Simulation summary

strained cells' stresses (r2SCAN+rVV10) predicts that rhombohedral Bi2Te3 (space group R-3m) (temperature: 300, bands: hse06, carriers: holes, doping: 19) has a longitudinal modulus used as AMSET input of 54 GPa.

strained cells' stresses (r2SCAN+rVV10) predicts that PtS2 (space group P-3m1) (temperature: 600, bands: hse06, carriers: holes, doping: 19) has a longitudinal modulus used as AMSET input of 97 GPa.

strained cells' stresses (r2SCAN) predicts that Co3Sn3Ge3IrTe6 (space group R-3) (temperature: 300, bands: hse06, carriers: electrons, doping: 19) has a longitudinal modulus used as AMSET input of 164 GPa.

strained cells' stresses (r2SCAN+rVV10) gives Ag3CuSi2Te6 (space group P1) a longitudinal modulus used as AMSET input of 71 GPa.